With r²SCAN+U, we obtain for Ba₂CoGe₂O₇ (space group P-42₁m) (remark: with a line 97% as strong at 307 cm⁻¹) a phonon frequency with the largest IR intensity of 686 cm-1.